DFT results

HfGeSi2O8 (P3m1) / r2SCAN meta-GGA / cell volume V: 248.3 Å³ / number of atoms in the cell: 12
ZrGe2S3Se3 (Cm) / rev-vdW-DF2 / cell volume V: 407.7 Å³ / number of atoms in the cell: 18
La4Sn3PbO4 (I4mm) / GGA-PBEsol / cell volume V (24 atoms): 549.2 Å³
FeAlSi (I4mm) / r2SCAN meta-GGA / cell volume V: 72.42 Å³ / number of formula units Z: 2 / volume per atom: 12.07 Å³